Computed values

Task: estimate the r²SCAN+U+rVV10 result for CsBiCrCl6 (C2).
Answer: energy above the hull (EAH) 63 meV/atom, density ρ 3.29 g cm⁻³ and formation enthalpy with spin-orbit coupling -1.424 eV per atom

Q: What does r²SCAN+U give for Mn6O11F (P1)?
A: The energy above the hull (EAH) is 30 meV/atom and the density ρ is 5.08 g cm⁻³.

Q: What does r²SCAN+rVV10 give for monoclinic Cs$_3$La$_2$NpS$_6$ (C2/m, no. 12)?
A: The energy above the hull (EAH) is 2 meV/atom, the cohesive energy is 4.95 eV per atom, the density ρ is 4.83 g cm⁻³ and the formation enthalpy with spin-orbit coupling is -2.089 eV per atom.

Q: What does r²SCAN give for orthorhombic Ce$_2$PuS$_6$ (Immm, no. 71)?
A: The energy above the hull (EAH) is 41 meV/atom, the cohesive energy is 5.17 eV per atom, the density ρ is 5.69 g cm⁻³ and the formation enthalpy with spin-orbit coupling is -1.955 eV per atom.

Task: estimate the r²SCAN+U result for Sr2La2CuMnO8 (C2/m).
Answer: energy above the hull (EAH) 7 meV/atom and density ρ 6.26 g cm⁻³

Q: What does r²SCAN+rVV10 give for K3NdHo2S6 (C2/m) (remark: 4f levels left out)?
A: The energy above the hull (EAH) is 5 meV/atom and the density ρ is 4.19 g cm⁻³.

Task: estimate the r²SCAN+rVV10 result for hexagonal Na$_3$La$_5$Cl$_{18}$ (P$\bar{6}$, no. 174).
Answer: energy above the hull (EAH) 9 meV/atom, cohesive energy 4.55 eV per atom and density ρ 3.63 g cm⁻³

Q: What does r²SCAN+U give for double perovskite La$_2$CoFeO$_6$ (R$\bar{3}$, no. 148)?
A: The energy above the hull (EAH) is 0.0 meV/atom and the density ρ is 7.01 g cm⁻³.

Task: estimate the r²SCAN+rVV10 result for orthorhombic RbAuNpS$_3$ (Cmcm, no. 63).
Answer: energy above the hull (EAH) 0.0 meV/atom, cohesive energy 4.52 eV per atom and density ρ 6.73 g cm⁻³

Task: estimate the r²SCAN result for Li2Zr2CoIrSn2 (P-4m2).
Answer: energy above the hull (EAH) 8 meV/atom, cohesive energy 4.76 eV per atom, density ρ 8.81 g cm⁻³ and formation enthalpy with spin-orbit coupling -0.640 eV per atom

Task: estimate the r²SCAN+rVV10 result for orthorhombic BaAu$_2$SiTe$_4$ (I222, no. 23).
Answer: energy above the hull (EAH) 39 meV/atom, cohesive energy 3.67 eV per atom, density ρ 6.85 g cm⁻³ and formation enthalpy with spin-orbit coupling -0.561 eV per atom

Task: estimate the r²SCAN+rVV10 result for Cs2TbHoS4 (P-3m1) (remark: 4f levels left out).
Answer: energy above the hull (EAH) 0.0 meV/atom and density ρ 5.24 g cm⁻³

Task: estimate the r²SCAN+rVV10 result for tetragonal FrLiPo (P4/nmm, no. 129).
Answer: energy above the hull (EAH) 0.0 meV/atom, density ρ 6.38 g cm⁻³ and formation enthalpy with spin-orbit coupling -1.009 eV per atom

Task: estimate the r²SCAN+U result for monoclinic SrVF$_4$ (C2/c, no. 15).
Answer: energy above the hull (EAH) 60 meV/atom and density ρ 4.09 g cm⁻³

Q: What does r²SCAN+rVV10 give for tetragonal RbCmSe$_4$ (P4/nbm, no. 125)?
A: The energy above the hull (EAH) is 0.0 meV/atom, the cohesive energy is 3.95 eV per atom, the density ρ is 6.32 g cm⁻³, the total magnetic moment is 0.00 μB per formula unit and the formation enthalpy with spin-orbit coupling is -1.303 eV per atom.

Q: What does r²SCAN+rVV10 give for Ni2(m-dobdc) (C$_8$H$_2$Ni$_2$O$_6$)?
A: The energy above the hull (EAH) is 265 meV/atom, the cohesive energy is 5.77 eV per atom and the density ρ is 1.21 g cm⁻³.

Task: estimate the r²SCAN+rVV10 result for triclinic C$_8$H$_8$N$_4$O$_2$ (P$\bar{1}$, no. 2).
Answer: energy above the hull (EAH) 235 meV/atom, cohesive energy 4.97 eV per atom and density ρ 1.67 g cm⁻³

Task: estimate the r²SCAN result for tetragonal FeGa$_2$Se$_4$ (P$\bar{4}$2m, no. 111).
Answer: energy above the hull (EAH) 3 meV/atom, cohesive energy 3.54 eV per atom and density ρ 5.00 g cm⁻³

Task: estimate the r²SCAN result for tetragonal LaYCu$_2$O$_2$Se$_2$ (P4mm, no. 99).
Answer: energy above the hull (EAH) 19 meV/atom, cohesive energy 5.51 eV per atom and density ρ 6.55 g cm⁻³

Q: What does r²SCAN give for Li2CaPuS4 (#119)?
A: The energy above the hull (EAH) is 30 meV/atom, the cohesive energy is 4.38 eV per atom, the density ρ is 4.23 g cm⁻³ and the formation enthalpy with spin-orbit coupling is -1.852 eV per atom.

Task: estimate the r²SCAN+rVV10 result for C12H9BrN2 (P-1).
Answer: energy above the hull (EAH) 202 meV/atom, cohesive energy 5.23 eV per atom and density ρ 1.72 g cm⁻³

Task: estimate the r²SCAN+rVV10 result for SbCNS3F6 (P-1).
Answer: energy above the hull (EAH) 87 meV/atom, cohesive energy 3.88 eV per atom, density ρ 3.24 g cm⁻³ and formation enthalpy with spin-orbit coupling -1.389 eV per atom

Task: estimate the r²SCAN result for trigonal KLiTiF$_6$ (P312, no. 149).
Answer: energy above the hull (EAH) 8 meV/atom, cohesive energy 4.89 eV per atom and density ρ 2.60 g cm⁻³

Q: What does r²SCAN give for monoclinic ScSeO$_4$ (Pc, no. 7)?
A: The energy above the hull (EAH) is 109 meV/atom, the cohesive energy is 4.96 eV per atom and the density ρ is 3.69 g cm⁻³.